First-principles data

paracostibite (cobalt sulfoantimonide) | DFT (r2SCAN) | rms atomic displacement of cobalt per Cartesian direction at 298 K: 0.060 Å | rms atomic displacement of antimony per Cartesian direction at 298 K: 0.062 Å | rms atomic displacement of sulfur per Cartesian direction at 298 K: 0.064 Å
LiTa3O8 (P21/c) | DFT (r2SCAN) | rms atomic displacement of lithium per Cartesian direction at 298 K: 0.142 Å | rms atomic displacement of tantalum per Cartesian direction at 298 K: 0.062 Å | rms atomic displacement of oxygen per Cartesian direction at 298 K: 0.077 Å
CsPrS2 (R-3m) | r2SCAN+rVV10 | rms atomic displacement of cesium per Cartesian direction at 298 K: 0.132 Å | rms atomic displacement of praseodymium per Cartesian direction at 298 K: 0.091 Å | rms atomic displacement of sulfur per Cartesian direction at 298 K: 0.099 Å
SrAlSi (P-6m2) | DFT (r2SCAN) | rms atomic displacement of strontium per Cartesian direction at 298 K: 0.093 Å | rms atomic displacement of aluminum per Cartesian direction at 298 K: 0.115 Å | rms atomic displacement of silicon per Cartesian direction at 298 K: 0.100 Å
bismuth oxytelluride (I4/mmm) | DFT (r2SCAN) | rms atomic displacement of bismuth per Cartesian direction at 298 K: 0.106 Å | rms atomic displacement of oxygen per Cartesian direction at 298 K: 0.090 Å | rms atomic displacement of tellurium per Cartesian direction at 298 K: 0.115 Å
Sc4AsTe3 (Cmmm) | DFT (r2SCAN) | rms atomic displacement of scandium per Cartesian direction at 298 K: 0.102 Å | rms atomic displacement of arsenic per Cartesian direction at 298 K: 0.089 Å | rms atomic displacement of tellurium per Cartesian direction at 298 K: 0.090 Å
Nb2NiRuSn2 (I-42d) | DFT (r2SCAN) | rms atomic displacement of niobium per Cartesian direction at 298 K: 0.062 Å | rms atomic displacement of nickel per Cartesian direction at 298 K: 0.067 Å | rms atomic displacement of ruthenium per Cartesian direction at 298 K: 0.059 Å | rms atomic displacement of tin per Cartesian direction at 298 K: 0.066 Å
Mn2GaCr3Se8 (R-3m) | DFT (r2SCAN) | rms atomic displacement of manganese per Cartesian direction at 298 K: 0.097 Å | rms atomic displacement of gallium per Cartesian direction at 298 K: 0.105 Å | rms atomic displacement of chromium per Cartesian direction at 298 K: 0.084 Å | rms atomic displacement of selenium per Cartesian direction at 298 K: 0.088 Å
PrZn2Al2 (I4/mmm) | DFT (r2SCAN) | rms atomic displacement of praseodymium per Cartesian direction at 298 K: 0.075 Å | rms atomic displacement of zinc per Cartesian direction at 298 K: 0.089 Å | rms atomic displacement of aluminum per Cartesian direction at 298 K: 0.087 Å
NdPd3S4 (Pm-3n) | DFT (r2SCAN) | rms atomic displacement of neodymium per Cartesian direction at 298 K: 0.094 Å | rms atomic displacement of palladium per Cartesian direction at 298 K: 0.093 Å | rms atomic displacement of sulfur per Cartesian direction at 298 K: 0.085 Å
RhTeCl (C2/m) | r2SCAN+rVV10 | rms atomic displacement of rhodium per Cartesian direction at 298 K: 0.089 Å | rms atomic displacement of tellurium per Cartesian direction at 298 K: 0.091 Å | rms atomic displacement of chlorine per Cartesian direction at 298 K: 0.106 Å
V3GeC (Cmcm) | DFT (r2SCAN) | rms atomic displacement of vanadium per Cartesian direction at 298 K: 0.063 Å | rms atomic displacement of germanium per Cartesian direction at 298 K: 0.063 Å | rms atomic displacement of carbon per Cartesian direction at 298 K: 0.064 Å